Calculated properties

| compound | space group | functional | superconducting gap Δ neglecting 4f magnetic moments [meV] | superconducting gap spread without 4f moments [%] | London magnetic penetration depth with 4f moments neglected [nm] | coherence length in the absence of 4f local moments [nm] | electronic heat capacity coefficient renormalised by electron-phonon coupling [mJ/(K² mol of formula units)] | density of states at the Fermi level for both spins [per eV per atom] |
|---|---|---|---|---|---|---|---|---|
| Ho₂NiGe₆ | Amm2, no. 38 | r2SCAN | 0.13 | 130 | 59 | 840 | 6.6 | 0.21 |